triclinic C26H38N2 in P-1 was studied in r2SCAN+rVV10, where its unit cell volume equals 535.3 Å³ and its number of formula units Z equals 1.
Within DFT-PBEsol, rhombohedral HgIn4Sb4Se in R3m is found to have a unit cell volume (hexagonal axes, Z = 3) of 1008 Å³.
ZrMnFe in Imma was studied in DFT-r2SCAN, where its cell volume V equals 184.0 Å³, its number of atoms in the cell equals 12 and its volume per atom equals 15.33 Å³.
Within DFT-r2SCAN, cubic BaCs2O6Os in Fm-3m is found to have a volume of the conventional unit cell (Z = 4) of 731.2 Å³.
rhombohedral B2CScTi in R3m was studied in DFT-r2SCAN, where its cell volume (hexagonal axes) equals 152.1 Å³, its number of formula units Z equals 3 and its volume per atom equals 10.14 Å³.
trigonal MoSe6VW in P3m1 was studied in DFT (LDA) (remark: doubtful), where its cell volume (Z = 1) equals 171.3 Å³.
Within PET-MAD-S 1.6 (machine-learned potential), CsCl-type thallium monobromide in Pm-3m is found to have a volume of the unit cell of 64.42 Å³ and a number of formula units Z of 1.
Ra3Sr3Te2O4 in P-1 was studied in DFT-PBEsol, where its conventional cell volume (Z = 1) equals 357.4 Å³.
Within DFT-HSE06, Sr3CaF8 in I4/mmm is found to have a volume of the unit cell (24 atoms) of 375.7 Å³ and a volume per atom of 15.65 Å³.
Within r2SCAN+rVV10, monoclinic Be7MgTe8 in C2 is found to have a unit-cell volume of 756.2 Å³ and a number of atoms in the cell of 32.
orthorhombic CaGe2Li in Pnma was studied in DFT-r2SCAN, where its volume of the conventional unit cell equals 335.8 Å³ and its number of atoms in the cell equals 16.
Within DFT-r2SCAN, tetragonal Fe4NbTi5 in P4/mmm is found to have a volume of the conventional unit cell (Z = 1) of 136.6 Å³.